- SrCa$_2$Se$_3$ (P-3m1), calcium vacancy (V$_{Ca}$): r2SCAN+rVV10 with HSE06 band edges (-/2-) defect level above the top of the valence band 0.87 eV, (-/2-) defect level below the bottom of the conduction band 2.10 eV